DFT (r2SCAN) gives HfMn6Ge6 (P6/mmm) an rms displacement of Hf along c at 298 K of 0.068 Å, a √⟨u_⊥c²⟩ of Hf at 298 K of 0.070 Å, an rms displacement of Mn along c at 298 K of 0.063 Å, a √⟨u_⊥c²⟩ of Mn at 298 K of 0.060 Å, an rms displacement of Ge along c at 298 K of 0.060 Å and a √⟨u_⊥c²⟩ of Ge at 298 K of 0.075 Å.
DFT (r2SCAN) predicts that Cu2HgGeSeS3 (Cm) has an rms vibrational amplitude of S in the a direction at 298 K of 0.099 Å, a b-axis RMS displacement of S at 298 K of 0.102 Å and an rms displacement of S along c at 298 K of 0.100 Å.
r2SCAN+rVV10 gives Cu2MnAlTe4 (I-42m) an rms displacement of Te along c at 298 K of 0.117 Å and a √⟨u_⊥c²⟩ of Te at 298 K of 0.119 Å.
r2SCAN+U gives Sr2MnTaO6 (P21/c) an rms vibrational amplitude of Sr in the a direction at 298 K of 0.084 Å, a b-axis RMS displacement of Sr at 298 K of 0.086 Å, an rms displacement of Sr along c at 298 K of 0.086 Å, an rms vibrational amplitude of Mn in the a direction at 298 K of 0.053 Å, a b-axis RMS displacement of Mn at 298 K of 0.052 Å and an rms displacement of Mn along c at 298 K of 0.066 Å.
r2SCAN+rVV10 gives K3BP2 (C2/c) an rms vibrational amplitude of K in the a direction at 298 K of 0.185 Å, a b-axis RMS displacement of K at 298 K of 0.162 Å, an rms displacement of K along c at 298 K of 0.168 Å, an rms vibrational amplitude of B in the a direction at 298 K of 0.133 Å, a b-axis RMS displacement of B at 298 K of 0.132 Å and an rms displacement of B along c at 298 K of 0.129 Å.
r2SCAN+U predicts that TiWO4 (P2/m) has an rms vibrational amplitude of Ti in the a direction at 298 K of 0.082 Å, a b-axis RMS displacement of Ti at 298 K of 0.072 Å, an rms displacement of Ti along c at 298 K of 0.083 Å, an rms vibrational amplitude of W in the a direction at 298 K of 0.055 Å, a b-axis RMS displacement of W at 298 K of 0.065 Å and an rms displacement of W along c at 298 K of 0.054 Å.
DFT (r2SCAN) predicts that Ti3ZnN (Cmcm) has an rms vibrational amplitude of Ti in the a direction at 298 K of 0.062 Å, a b-axis RMS displacement of Ti at 298 K of 0.065 Å, an rms displacement of Ti along c at 298 K of 0.064 Å, an rms vibrational amplitude of Zn in the a direction at 298 K of 0.088 Å, a b-axis RMS displacement of Zn at 298 K of 0.070 Å and an rms displacement of Zn along c at 298 K of 0.067 Å.
DFT (r2SCAN) predicts that YAlS3 (Pnma) has an rms vibrational amplitude of Y in the a direction at 298 K of 0.079 Å, a b-axis RMS displacement of Y at 298 K of 0.099 Å, an rms displacement of Y along c at 298 K of 0.094 Å, an rms vibrational amplitude of Al in the a direction at 298 K of 0.098 Å, a b-axis RMS displacement of Al at 298 K of 0.085 Å and an rms displacement of Al along c at 298 K of 0.091 Å.
DFT (r2SCAN) gives Al5O3N3 (Pmm2) an rms vibrational amplitude of N in the a direction at 298 K of 0.060 Å, a b-axis RMS displacement of N at 298 K of 0.064 Å and an rms displacement of N along c at 298 K of 0.063 Å.
r2SCAN+U+rVV10 gives CrBr2 (C2/m) an rms vibrational amplitude of Cr in the a direction at 298 K of 0.155 Å, a b-axis RMS displacement of Cr at 298 K of 0.108 Å, an rms displacement of Cr along c at 298 K of 0.161 Å, an rms vibrational amplitude of Br in the a direction at 298 K of 0.151 Å, a b-axis RMS displacement of Br at 298 K of 0.118 Å and an rms displacement of Br along c at 298 K of 0.146 Å.
DFT (r2SCAN) predicts that NiTi3S6 (R-3) has an rms displacement of Ni along c at 298 K of 0.089 Å, a √⟨u_⊥c²⟩ of Ni at 298 K of 0.098 Å, an rms displacement of Ti along c at 298 K of 0.085 Å, a √⟨u_⊥c²⟩ of Ti at 298 K of 0.086 Å, an rms displacement of S along c at 298 K of 0.078 Å and a √⟨u_⊥c²⟩ of S at 298 K of 0.077 Å.
DFT (r2SCAN) predicts that Ca3In2P4 (Pnnm) has an rms vibrational amplitude of P in the a direction at 298 K of 0.106 Å, a b-axis RMS displacement of P at 298 K of 0.087 Å and an rms displacement of P along c at 298 K of 0.083 Å.
DFT (r2SCAN) gives K2PdF6 (P-3m1) an rms displacement of K along c at 298 K of 0.147 Å, a √⟨u_⊥c²⟩ of K at 298 K of 0.133 Å, an rms displacement of Pd along c at 298 K of 0.116 Å, a √⟨u_⊥c²⟩ of Pd at 298 K of 0.096 Å, an rms displacement of F along c at 298 K of 0.151 Å and a √⟨u_⊥c²⟩ of F at 298 K of 0.138 Å.
r2SCAN+rVV10 gives RbKZn2Sb2 (P-3m1) an rms displacement of Rb along c at 298 K of 0.135 Å, a √⟨u_⊥c²⟩ of Rb at 298 K of 0.152 Å, an rms displacement of K along c at 298 K of 0.135 Å, a √⟨u_⊥c²⟩ of K at 298 K of 0.149 Å, an rms displacement of Zn along c at 298 K of 0.133 Å and a √⟨u_⊥c²⟩ of Zn at 298 K of 0.110 Å.
r2SCAN+rVV10 gives MnPSe4 (C2/m) an rms vibrational amplitude of Mn in the a direction at 298 K of 0.108 Å, a b-axis RMS displacement of Mn at 298 K of 0.078 Å, an rms displacement of Mn along c at 298 K of 0.075 Å, an rms vibrational amplitude of P in the a direction at 298 K of 0.119 Å, a b-axis RMS displacement of P at 298 K of 0.085 Å and an rms displacement of P along c at 298 K of 0.087 Å.
DFT (r2SCAN) gives Sc6NbO12 (R-3) an rms displacement of Sc along c at 298 K of 0.079 Å, a √⟨u_⊥c²⟩ of Sc at 298 K of 0.084 Å, an rms displacement of Nb along c at 298 K of 0.075 Å, a √⟨u_⊥c²⟩ of Nb at 298 K of 0.089 Å, an rms displacement of O along c at 298 K of 0.085 Å and a √⟨u_⊥c²⟩ of O at 298 K of 0.093 Å.
r2SCAN+rVV10 predicts that BiInTe2 (R3m) has an rms displacement of Bi along c at 298 K of 0.122 Å, a √⟨u_⊥c²⟩ of Bi at 298 K of 0.116 Å, an rms displacement of In along c at 298 K of 0.162 Å, a √⟨u_⊥c²⟩ of In at 298 K of 0.158 Å, an rms displacement of Te along c at 298 K of 0.115 Å and a √⟨u_⊥c²⟩ of Te at 298 K of 0.111 Å.
r2SCAN+U predicts that Ca2NbWO6 (P21/c) has an rms vibrational amplitude of Ca in the a direction at 298 K of 0.084 Å, a b-axis RMS displacement of Ca at 298 K of 0.080 Å, an rms displacement of Ca along c at 298 K of 0.087 Å, an rms vibrational amplitude of Nb in the a direction at 298 K of 0.057 Å, a b-axis RMS displacement of Nb at 298 K of 0.055 Å and an rms displacement of Nb along c at 298 K of 0.056 Å.
r2SCAN+rVV10 predicts that MgZrCl6 (P-31c) has an rms displacement of Mg along c at 298 K of 0.162 Å, a √⟨u_⊥c²⟩ of Mg at 298 K of 0.142 Å, an rms displacement of Zr along c at 298 K of 0.144 Å, a √⟨u_⊥c²⟩ of Zr at 298 K of 0.132 Å, an rms displacement of Cl along c at 298 K of 0.154 Å and a √⟨u_⊥c²⟩ of Cl at 298 K of 0.157 Å.
DFT (r2SCAN) predicts that ν-dysprosium borate has an rms vibrational amplitude of O in the a direction at 298 K of 0.084 Å, a b-axis RMS displacement of O at 298 K of 0.081 Å and an rms displacement of O along c at 298 K of 0.081 Å.
DFT (r2SCAN) predicts that wurtz-kesterite Li2CoSnS4 has an rms vibrational amplitude of Sn in the a direction at 298 K of 0.102 Å, a b-axis RMS displacement of Sn at 298 K of 0.102 Å, an rms displacement of Sn along c at 298 K of 0.106 Å, an rms vibrational amplitude of S in the a direction at 298 K of 0.112 Å, a b-axis RMS displacement of S at 298 K of 0.116 Å and an rms displacement of S along c at 298 K of 0.114 Å.
DFT (r2SCAN) gives La2YInO6 (P21/c) an rms vibrational amplitude of In in the a direction at 298 K of 0.063 Å, a b-axis RMS displacement of In at 298 K of 0.062 Å, an rms displacement of In along c at 298 K of 0.063 Å, an rms vibrational amplitude of O in the a direction at 298 K of 0.092 Å, a b-axis RMS displacement of O at 298 K of 0.091 Å and an rms displacement of O along c at 298 K of 0.098 Å.
r2SCAN+U predicts that eldfellite-type NaV(SO4)2 has an rms vibrational amplitude of Na in the a direction at 298 K of 0.145 Å, a b-axis RMS displacement of Na at 298 K of 0.214 Å, an rms displacement of Na along c at 298 K of 0.123 Å, an rms vibrational amplitude of V in the a direction at 298 K of 0.083 Å, a b-axis RMS displacement of V at 298 K of 0.097 Å and an rms displacement of V along c at 298 K of 0.100 Å.
DFT (r2SCAN) predicts that MgMnTiS4 (Imma) has an rms vibrational amplitude of Mg in the a direction at 298 K of 0.104 Å, a b-axis RMS displacement of Mg at 298 K of 0.113 Å, an rms displacement of Mg along c at 298 K of 0.103 Å, an rms vibrational amplitude of Mn in the a direction at 298 K of 0.106 Å, a b-axis RMS displacement of Mn at 298 K of 0.103 Å and an rms displacement of Mn along c at 298 K of 0.133 Å.